First-principles data

- Pb$_{5}$SnS$_{5}$Se [P3m1], ε$_{biax}$ = +2.4% in the (0001) plane: LDA energy relative to the unstrained cell 7.652 meV/atom, mean in-plane stress, positive in tension 1.957 GPa
- YSn [P21/m]: r2SCAN+D3(BJ) volume 27.1 Å³ per atom